At the HSE06+D3 level, Na2PdSe2 (Cmc21) shows a ΔE_f of -0.98 eV/atom. According to r2SCAN+U, Ca2CuRuO6 (C2) has a magnitude of e²qQ/h at the Cu site of 32.3 MHz, a highest pure quadrupole resonance frequency of copper of 16.2 MHz, a principal EFG component V_zz at the Ru site of 2.81 ×10²¹ V/m², an asymmetry parameter η of the Ru EFG tensor of 0.07, a magnitude of e²qQ/h at the Ru site of 31.3 MHz and a highest pure quadrupole resonance frequency of ruthenium of 9.37 MHz. At the HSE06 level, hydrogen in an interstitial position paired with a substitutional chlorine impurity at the selenium site in ZnSe shows a binding energy of the complex for Fermi level in the middle of the gap (isolated defects minus complex) of 0.04 eV, a binding energy of the complex for Fermi level at the conduction band minimum (isolated defects minus complex) of 1.05 eV and a binding energy of the complex for neutral defects (isolated defects minus complex) of 2.27 eV. According to r2SCAN+U, Ba3Cr2ZrO9 (C2) has a hole mass along the b-axis of 2.4 m₀ and a hole effective mass m_h* at 15° to the [10−1] axis of 8.5 m₀. At the an estimate of Ce³⁺'s light (r2SCAN+U ΔSCF and a learned potential's force constants, scaled to measurement) level, RbBa2Sr2Ca2H5S4 (Ccce) (site: Sr) shows an estimated photon energy of 5d → 4f emission from trivalent cerium of 2.75 eV. According to r2SCAN, Hf4Ni2Ga5 (P2/m) has a calculated band gap of 0.00 eV. According to HSE06, RbLiZnSe2 (I-4m2) has a calculated band gap of 2.92 eV. According to r2SCAN, Y2RhIr3Si4 (P-4m2) has a shear modulus G of 111 GPa, a Young's modulus E of 276 GPa, a Poisson's ratio (μ) of 0.25, a calculated density of 9.85 g/cc, a bulk modulus of elasticity of 181 GPa and an elastic anisotropy (universal index) of 0.16. At the r2SCAN level, Y6CoZn (I4/mmm) shows an Y 4d PDOS at E_F (states/eV/Y atom) of 0.87, a Co 3d PDOS at E_F (states/eV/Co atom) of 0.31 and a Zn 3d PDOS at E_F (states/eV/Zn atom) of 0.020. According to r2SCAN+rVV10, NaCaTaS4 (P21/m) has an energy above the convex hull of 47 meV atom⁻¹, a cohesive energy of 4.96 eV/atom, a calculated density of 3.61 g/cc and a formation energy with SOC of -1.533 eV/atom. According to r2SCAN, YAg8Ga4 (I4/mmm) has a reflectance at a wavelength of 450 nm of 61 %, a reflectance at a wavelength of 550 nm of 68 %, a reflectance at a wavelength of 633 nm of 71 % and a reflectance at a wavelength of 650 nm of 71 %. At the r2SCAN with HSE06 band edges level, Mo3Si on Si(110), with segregated Ag (remark: this method failed its lab check) shows a Schottky barrier height for electrons of 0.54 eV and a Schottky barrier height for holes of 0.58 eV. At the B3LYP, of the electrons alone, at long wavelengths level, PbTi2O6 (P-31m) shows an optical anisotropy Δn of 0.144 and a refractive index of 2.477. According to r2SCAN+rVV10, Pd (001) on top of orthorhombic perovskite-structured CaTiO3 (100) (remark: this method failed a lab check: a work of adhesion's change between two substrates) has an ideal work of separation of 1.20 J/m^2, a W_ad (capped at 2γ_metal) of 1.20 J/m^2 and an equilibrium contact angle of 115 °. According to BEEF-vdW, In2Au4BiSb (Amm2) (m/n superlattice, m = 1, n = 1) has an electronic DOS in a window of about ±0.4 eV centered on the Fermi energy of 0.404 states/eV per atom. According to r2SCAN, EuSiF6 (R-3m) has a fully spin-polarised energy range at the top of the valence band of 6.14 eV and an E_CBM(opposite spin) − E_CBM of 0.38 eV.